K<sub>2</sub>NaV<sub>5</sub>O<sub>14</sub>·5H<sub>2</sub>O [P-1] was studied in r²SCAN, where its volume of the unit cell (74 atoms) equals 841.4 Å³ and its volume per atom equals 11.37 Å³.
Within MS2, CdSc<sub>2</sub>S<sub>4</sub> [Fd-3m] is found to have a volume of the unit cell (56 atoms) of 1249 Å³.